DFT (r2SCAN) run on CaCu5In2 (Immm) finished: field gradient Vzz (Ca) = 2.40 ×10²¹ V/m², field gradient's asymmetry (Ca) = 0.25, quadrupole coupling size (Ca) = 2.37 MHz, highest NQR line (Ca) = 0.504 MHz, field gradient Vzz (In) = -13.2 ×10²¹ V/m², field gradient's asymmetry (In) = 0.20
DFT-LDA run on tetragonal Ga3BN2P2 (P-4m2, tetragonal) (remark: doubtful) finished: hole mass (harmonic mean over directions) = 0.249 m_e
DFT (r2SCAN) run on monoclinic ZnNa2Si2O6 (C2/c, monoclinic) finished: quadrupole coupling size (Zn) = 12.4 MHz, highest NQR line (Zn) = 3.66 MHz, field gradient Vzz (Si) = -2.98 ×10²¹ V/m², field gradient's asymmetry (Si) = 0.59
DFT-LDA run on rhombohedral HfBi2CaO6 (R3, rhombohedral) (remark: doubtful: it includes the strain energy of another functional's geometry) finished: energy of formation = -2.54 eV/atom
r²SCAN+rVV10 run on triclinic ZrAuF6 (P-1, triclinic) finished: electron mass (at 10° from [011]) = 19 m_e, electron mass (at 16° from [01−1]) = 26 m_e
MACE-MPA-0 (machine-learned potential) run on monoclinic Ir3Rb2CsSe6 (Cm, monoclinic) finished: energy of formation = -0.58 eV/atom
DFT (r2SCAN) run on tetragonal Ga4Ru5Ta (P4/mmm, tetragonal) finished: states at the Fermi level = 0.55 per eV per atom
DFT (r2SCAN) run on tetragonal InNi3La2Si4 (P-4m2, tetragonal) finished: quadrupole coupling size (In) = 110 MHz, highest NQR line (In) = 18.3 MHz
r²SCAN+rVV10 run on monoclinic ZrInBr5 (C2/c, monoclinic) finished: nearest neighbours (Zr–Br) = 2.56 Å, nearest neighbours (In–Br) = 3.19 Å
r²SCAN+rVV10 run on trigonal Ti3LiS6 (P-3m1, trigonal) finished: field gradient Vzz (Li) = -0.03 ×10²¹ V/m²
DFT (PBEsol) run on rhombohedral ULiO3 (R3c, rhombohedral) finished: lattice constant a = 5.412 Å, lattice constant c = 14.88 Å
DFT (r2SCAN) run on rhombohedral Co3FeSb12 (R-3, rhombohedral) finished: elastic constant (C11) = 169 GPa, elastic constant (C12) = 44.0 GPa, elastic constant (C13) = 52.2 GPa, elastic constant (C33) = 160 GPa, elastic constant (C44) = 70.2 GPa, elastic constant (C14) = -11.3 GPa
DFT (r2SCAN) run on B19 AuTi (Pmma, orthorhombic) finished: sizes of spin moments (with spin-orbit coupling, Ti) = 0.95 μB
DFT (r2SCAN) run on tetragonal B2AsP (P-4m2, tetragonal) (remark: signs depend on the cell's orientation) finished: second-harmonic coefficient (d31) = -9.55 pm/V
DFT (PBEsol) run on orthorhombic Ru2C (Pnnm, orthorhombic) finished: volume = 11.1 Å³/atom
DFT (r2SCAN) run on Sr7CaIr2O12 (R32) finished: nearest neighbours (Ir–O) = 2.05 Å, nearest neighbours (Ca–O) = 2.35 Å, nearest neighbours (Sr–O) = 2.44 Å
DFT (r2SCAN) run on tetragonal Mn4ScB4 (P4_2/n, tetragonal) finished: site moments (Sc) = -0.10 μB, site moments (Mn) = 1.29 μB, site moments (B) = -0.08 μB
r²SCAN+rVV10 run on orthorhombic Cd2HgSe2S (Cmc2_1, orthorhombic) finished: quadrupole coupling size (S) = 4.79 MHz, highest NQR line (S) = 2.62 MHz
r²SCAN+rVV10 run on Ba3Ag2Bi4 (C2/m) finished: mean Bader charge (Ba) = 1.25 e, mean Bader charge (Ag) = -0.26 e, mean Bader charge (Bi) = -0.81 e
DFT (r2SCAN) run on hexagonal Zn2Ni6Ge (P-62m, hexagonal) finished: electrons per atom (filled shells, Ge 4p) = 3.1, band centre from the Fermi level (filled shells, Ge 4p) = -5.02 eV
DFT (r2SCAN) run on MoPd12Sn3 (P4/mmm) finished: calculated band gap = 0.00 eV
DFT (r2SCAN) run on A15 niobium-germanium(211) slab, Nb-terminated, with NbGe beneath finished: outer atoms move out from slab middle (Nb) = -0.25 Å
DFT (r2SCAN) run on Na2PdS2 (Cmc21) finished: mean electron mass = 0.72 m_e
r²SCAN+rVV10 run on a-Ge25Te27Se48 (at.%) (remark: a learned potential made the glass) finished: static dielectric constant = 14.2
r²SCAN + SOC run on Hg2Cd3SeS4 (I-4m2), holes (remark: The undoped crystal's own electrons and holes change the coefficient by 10 μV/K or more up to 10¹⁸ per cm³ at 600 K and up to 10¹⁹ at 900 K, and the second set's often at heavier doping and lower temperature too. Those values, of which some even have their sign reversed, hang on the gap, and on giving electrons and holes the same relaxation time. r2SCAN usually makes a gap too narrow) finished: highest power factor over relaxation time (300 K) = 11 ×10¹⁰ W/(m K² s), highest power factor over relaxation time (600 K) = 24 ×10¹⁰ W/(m K² s), highest power factor over relaxation time (900 K) = 37 ×10¹⁰ W/(m K² s)
r²SCAN+rVV10 run on K2PuCl6 (P-1) finished: elastic constant (C45) = 0.1 GPa, elastic constant (C46) = 0.0 GPa, elastic constant (C56) = -0.3 GPa
DFT (r2SCAN) run on tetragonal Ru2MgAs2 (I4/mmm, tetragonal) finished: field gradient Vzz (Mg) = -0.85 ×10²¹ V/m², field gradient's asymmetry (Mg) = 0.00, quadrupole coupling size (Mg) = 4.08 MHz, highest NQR line (Mg) = 1.23 MHz, field gradient Vzz (Ru) = -0.76 ×10²¹ V/m², field gradient's asymmetry (Ru) = 0.00
BEEF-vdW run on hexagonal AuCaP (P6_3/mmc, hexagonal) finished: lowest optical phonon at the zone centre (negative if imaginary) = 52.18 cm⁻¹
r²SCAN+U run on triclinic Li4Mn3FeB4O12 (P1, triclinic) finished: net moment = 0.00 μB/atom
DFT (r2SCAN) run on V2CuAl (I4/mmm) finished: resistivity times mean free path along worst axis = 14.8 ×10⁻¹⁶ Ω m²
DFT (r2SCAN) run on cubic Cr4MgSe8 (F-43m, cubic) finished: rms displacement along one axis at 0 K (Mg) = 0.058 Å, rms displacement along one axis at 0 K (Cr) = 0.047 Å, rms displacement along one axis at 0 K (Se) = 0.044 Å
DFT (r2SCAN) run on LaPtGe (P-6m2) finished: field gradient Vzz (La) = -7.97 ×10²¹ V/m², field gradient's asymmetry (La) = 0.00, quadrupole coupling size (La) = 39.7 MHz, highest NQR line (La) = 8.51 MHz, field gradient's asymmetry (Ge) = 0.00